{"compound": "Fr₂RbBiH₂F₄", "space_group": "I4/mmm, No. 139", "method": "r2SCAN+D3(BJ)", "volume of the unit cell (20 atoms) [Å³]": 470.0}
{"compound": "ilmenite sodium antimonate", "method": "DFT-r2SCAN", "unit cell volume (hexagonal axes, Z = 6) [Å³]": 387.2, "volume per atom [Å³]": 12.91}
{"compound": "Y₃PdAg₂In₃", "space_group": "P6̄2m, No. 189", "method": "DFT-r2SCAN", "cell volume V [Å³]": 203.8, "number of formula units Z": 1, "volume per atom [Å³]": 22.65}
{"compound": "InBP₂", "space_group": "R3̄m, No. 166", "method": "DFT-r2SCAN", "unit cell volume (hexagonal axes, Z = 3) [Å³]": 190.6, "volume per atom [Å³]": 15.88}
{"compound": "Ca₄GeSe₅", "space_group": "I4, No. 79", "method": "DFT-HSE06", "volume of the conventional unit cell [Å³]": 516.1, "number of formula units Z": 2}
{"compound": "calcium oxide", "method": "DFT-HSE06", "unit cell volume [Å³]": 110.5, "number of atoms in the cell": 8, "volume per atom [Å³]": 13.81}
{"compound": "HfW₂MoN₄", "space_group": "P3̄m1, No. 164", "method": "PET-MAD-S 1.6 (machine-learned potential)", "unit-cell volume (8 atoms) [Å³]": 83.45, "volume per atom [Å³]": 10.43}
{"compound": "TiNi5Cu2", "space_group": "I4/mmm", "method": "DFT-PBEsol", "volume of the conventional unit cell (Z = 2) [Å³]": 176.7}
{"compound": "Ag2HgSiTe2Se2", "space_group": "C2", "method": "HSEsol", "volume of the unit cell (Z = 2) [Å³]": 439.8}
{"compound": "Rb₃K₃Cd₆AsP₅", "space_group": "P31m, No. 157", "method": "DFT-r2SCAN", "cell volume V (Z = 1) [Å³]": 526.3}
{"compound": "ScIn₃C₃", "space_group": "P6₃/mmc, No. 194", "method": "DFT-PBEsol", "volume of the unit cell [Å³]": 212.2, "number of atoms in the cell": 14}
{"compound": "MgPbSn2Te4", "space_group": "P2/m", "method": "DFT-HSE06", "unit cell volume [Å³]": 251.0, "number of formula units Z": 1}
{"compound": "calcite-type aluminum orthoborate", "space_group": "R3̄c, No. 167", "method": "DFT-r2SCAN", "unit cell volume (hexagonal axes) [Å³]": 237.3, "number of atoms in the cell": 30}
{"compound": "ThSn₆Ru₄Te₆", "space_group": "R3̄, No. 148", "method": "DFT-PBEsol", "unit cell volume (hexagonal axes) [Å³]": 2489, "number of atoms in the cell": 102}
{"compound": "RbKLiTiOF₅", "space_group": "Imm2, No. 44", "method": "SevenNet-l3i5 (machine-learned potential)", "cell volume V (Z = 2) [Å³]": 286.8, "volume per atom [Å³]": 14.34}
{"compound": "D023 zirconium trialuminide", "method": "DFT (LDA)", "cell volume V [Å³]": 264.5, "number of formula units Z": 4, "volume per atom [Å³]": 16.53}
{"compound": "sodium bismuth sulfide", "space_group": "C2/c, No. 15", "method": "r2SCAN+rVV10", "unit-cell volume [Å³]": 744.0, "number of atoms in the cell": 32}
{"compound": "CsHfF₅", "space_group": "Cmm2, No. 35", "method": "PBE0", "unit cell volume (14 atoms) [Å³]": 245.6}
{"compound": "Cd₂SeTe", "space_group": "R3̄m, No. 166", "method": "DFT (LDA)", "unit-cell volume (hexagonal axes) [Å³]": 290.9, "number of formula units Z": 3}
{"compound": "TiVO₄", "space_group": "Aem2, No. 39", "method": "DFT-r2SCAN", "unit-cell volume [Å³]": 275.8, "number of atoms in the cell": 24}
{"compound": "gallium tantalate", "space_group": "Cmmm, No. 65", "method": "DFT-r2SCAN", "cell volume V [Å³]": 130.6, "number of formula units Z": 2}
{"compound": "Sr₂LaCu₄", "space_group": "R3̄m, No. 166", "method": "DFT-PBE", "unit cell volume (hexagonal axes) [Å³]": 567.6, "number of atoms in the cell": 21}
{"compound": "rock-salt silver fluoride", "method": "rev-vdW-DF2", "volume of the unit cell (Z = 4) [Å³]": 121.5}
{"compound": "Ca₃MgHg₄As₄", "space_group": "P1, No. 1", "method": "DFT-PBEsol", "volume of the conventional unit cell (12 atoms) [Å³]": 293.4}